Simulation summary

Formula  Symmetry  Functional  Result
Mn2Ni9Pd  P4/mmm  r²SCAN  shear modulus 94.2 GPa; Young's modulus 243 GPa; Poisson ratio 0.29; density 9.05 g/cm³; hydrostatic bulk modulus 194 GPa; universal anisotropy index 1.0
orthorhombic Cl2OU  Pbam  r²SCAN+U  shear modulus 17.2 GPa; Young's modulus 44.0 GPa; Poisson ratio 0.28; density 5.85 g/cm³; hydrostatic bulk modulus 30.3 GPa; universal anisotropy index 1.4
rhombohedral NiO2Pt  R-3m  r²SCAN  shear modulus 84 GPa; Young's modulus 223 GPa
monoclinic NiPt5Se12  C2/m  r²SCAN+rVV10  shear modulus 25.8 GPa; Young's modulus 65.0 GPa; Poisson ratio 0.26; density 8.52 g/cm³; hydrostatic bulk modulus 29.3 GPa; universal anisotropy index 4.4
tetragonal AlY8  I4/mmm  r²SCAN  shear modulus 22.2 GPa; Young's modulus 56.3 GPa; Poisson ratio 0.27; density 4.38 g/cm³; hydrostatic bulk modulus 40.3 GPa; universal anisotropy index 1.1
cubic Fe4NiW  F-43m  r²SCAN  shear modulus 104 GPa; Young's modulus 254 GPa; Poisson ratio 0.22; density 10.8 g/cm³; hydrostatic bulk modulus 154 GPa; universal anisotropy index 0.37
rhombohedral O2ScSn  R-3m  r²SCAN  shear modulus 57.9 GPa; Young's modulus 151 GPa; Poisson ratio 0.30; density 5.46 g/cm³; hydrostatic bulk modulus 127 GPa; universal anisotropy index 1.5
2H-CuInO2  P63/mmc  r²SCAN+U  shear modulus 38 GPa; Young's modulus 106 GPa